Calculated properties

rocksalt PbSe in Fm-3m, #225, As on the Se site (As_{Se}), defect formation energy minimized over growth conditions by r2SCAN+rVV10 with HSE06 band edges -> formation energy (charge 0, Fermi level at VBM) 0.53 eV, formation energy (charge -1, Fermi level at VBM) 0.53 eV
Cu2GaAlSe4 in I-42m, #121, Ga-on-Al antisite defect (Ga_{Al}), defect formation energy minimized over growth conditions by r2SCAN with HSE06 band edges -> formation energy (charge 0, Fermi level at VBM) -0.01 eV
WO3 in P2_1/c, #14, Cl on the O site (Cl_{O}), 4e (0.25, 0.18, 0.49), under optimal growth conditions for forming this defect by r2SCAN with HSE06 band edges (remark: further charges may be stable) -> formation energy (charge +1, Fermi level at VBM) -1.48 eV
Hg3ZnS4 in P-43m, Zn on Hg's site, in the growth that favours it most by r2SCAN+rVV10 with HSE06 band edges -> formation energy (charge +2, Fermi level at VBM) 0.53 eV, formation energy (charge 0, Fermi level at VBM) -0.02 eV